{"compound": "SrGa₄O₇", "space_group": "No. 15", "system": "Sr 3d5/2 XPS peak", "method": "hybrid DFT (HSE06)", "binding energy from the valence band top [eV]": 129.45}
{"compound": "KMnCl2F", "space_group": "P4/mmm", "method": "r2SCAN+U", "mean Bader basin volume (K) [Å³]": 21.1, "mean Bader basin volume (Mn) [Å³]": 10.8, "mean Bader basin volume (Cl) [Å³]": 30.1, "mean Bader basin volume (F) [Å³]": 16.3}
{"compound": "Ba₃Au₃P₂", "space_group": "No. 63", "method": "r2SCAN+rVV10", "calculated band gap with spin-orbit coupling [eV]": 0.00}
{"compound": "Li₂SrI₄", "space_group": "No. 62", "method": "hybrid DFT (HSE06)", "calculated band gap [eV]": 4.2}
{"compound": "SnGeSiO6", "space_group": "P312", "system": "-1.5% biaxial strain in the (0001) plane", "method": "hybrid DFT (HSE06)", "lowest optical phonon at the zone centre (negative if imaginary) [cm⁻¹]": 225.0}
{"compound": "Cu3TaS2Te2", "space_group": "Cmm2", "system": "+3% uniaxial strain along [010]", "method": "DFT (r2SCAN)", "lowest optical phonon at the zone centre (negative if imaginary) [cm⁻¹]": 68.89, "mean electronic relative permittivity": 7.092, "long-wavelength refractive index (mean over directions)": 2.663}
{"compound": "Cd31SnSe24S8", "space_group": "P1", "method": "HSEsol", "formation energy [eV/atom]": -0.7}
{"compound": "ZrPbO₄ (110) surface", "space_group": "No. 109", "system": "film 9.8 angstroms in thickness", "method": "r2SCAN+rVV10", "surface electron affinity [eV]": 6.3}
{"compound": "WRuAl", "space_group": "No. 63", "method": "DFT (r2SCAN)", "interband ε2 (0.5 eV)": 54, "interband ε2 (0.75 eV)": 24, "interband ε2 (1 eV)": 24, "interband ε2 (1.25 eV)": 16, "interband ε2 (1.5 eV)": 15, "interband ε2 (2 eV)": 18}
{"compound": "Tl₂Pb₂S₃", "space_group": "No. 12", "method": "LDA (VWN)", "calculated band gap [eV]": 0.2}
{"compound": "rock-salt lead monoselenide", "measured": "static permittivity = 280 (298 K)", "method": "r2SCAN and r2SCAN+rVV10", "static dielectric constant": 195}
{"compound": "ZnGaAlTe₃Se", "space_group": "No. 1", "system": "conduction-band electrons", "method": "HSE06 + SOC", "highest power factor over relaxation time (300 K) [×10¹⁰ W/(m K² s)]": 5.3, "highest power factor over relaxation time (600 K) [×10¹⁰ W/(m K² s)]": 19, "highest power factor over relaxation time (900 K) [×10¹⁰ W/(m K² s)]": 40}
{"compound": "Mg₃InSn", "space_group": "No. 11", "method": "DFT (r2SCAN)", "permittivity at 633 nm (ε1)": -35, "permittivity at 633 nm (ε2)": 25}
{"compound": "CaSc₂S₄", "space_group": "No. 62", "method": "DFT (r2SCAN)", "mean Bader basin volume (Ca) [Å³]": 13.5, "mean Bader basin volume (Sc) [Å³]": 10.1, "mean Bader basin volume (S) [Å³]": 27.9}
{"compound": "Y1.3Sc0.7Si2O7", "space_group": "C2/m", "system": "random alloy", "method": "DFT (r2SCAN)", "remark": "The cell didn't keep the structure that is given, since the atoms of one kind of site moved 0.11 Å together, so its values are those of a distorted form", "formation energy [eV/atom]": -3.5}
{"compound": "ZrSeS", "space_group": "P3m1", "method": "B3LYP", "remark": "it relaxed far from the starting structure", "volume [Å³/atom]": 43}
{"compound": "Ba₃Al₂Ge₄ (010) surface", "space_group": "No. 12", "system": "film 8.7 angstroms in thickness", "method": "DFT-PBEsol", "mean distance to the nearest neighbour [Å]": 2.785, "distance between the film's outermost nuclei [Å]": 6.952, "shortest distance between two atoms [Å]": 2.502}
{"compound": "InAlN₂", "space_group": "No. 31", "measured": "Al0.5In0.5N (alloy, wurtzite, P63mc): optical gap = 2.56 eV (film, sputtered on sapphire, degenerate n-type 10^20-10^21 cm-3, Burstein-Moss shifted)", "method": "DFT-PBEsol", "calculated smallest direct gap [eV]": 1.058}
{"compound": "Ca4Pt2In5", "space_group": "P2/m", "method": "DFT (r2SCAN)", "mean Bader basin volume (Ca) [Å³]": 14.3, "mean Bader basin volume (Pt) [Å³]": 29.0, "mean Bader basin volume (In) [Å³]": 33.1}
{"compound": "Li₄ZrNbTe₂O₁₂", "space_group": "No. 1", "method": "DFT (r2SCAN)", "plasma frequency [eV]": 1.88, "rms Fermi velocity [×10⁵ m/s]": 3.48, "resistivity times mean free path [×10⁻¹⁶ Ω m²]": 48.9, "lowest plasma frequency [eV]": 1.78, "highest plasma frequency [eV]": 2.00, "resistivity times mean free path along best axis [×10⁻¹⁶ Ω m²]": 44.9}
{"compound": "Zr2Ru6B", "space_group": "Fm-3m", "method": "DFT (r2SCAN)", "reflectance (450 nm) [%]": 51, "reflectance (550 nm) [%]": 57, "reflectance (633 nm) [%]": 52, "reflectance (650 nm) [%]": 51}
{"compound": "Mg₅Zn₁₄AlO(OH)₂₀F₁₉", "space_group": "No. 1", "method": "DFT (r2SCAN)", "density [g/cm³]": 4.20, "energy above competing phases [meV/atom]": 25, "cohesive energy [eV/atom]": 3.99}
{"compound": "C7H2NBr3", "space_group": "P21/m", "method": "r2SCAN + SOC", "valence spin splitting [meV]": 0.00, "valence spin splitting coefficient α [eV Å]": 0.00, "conduction spin splitting [meV]": 0.00, "conduction spin splitting coefficient α [eV Å]": 0.00}
{"compound": "BaCrC", "space_group": "No. 129", "method": "r2SCAN+rVV10", "bulk modulus [GPa]": 42}